Task: estimate the r2SCAN+U result for Sr2YCu2NiO7 in Ima2, No. 46.
Answer: unit cell volume 669.2 Å³, number of atoms in the cell 52 and volume per atom 12.87 Å³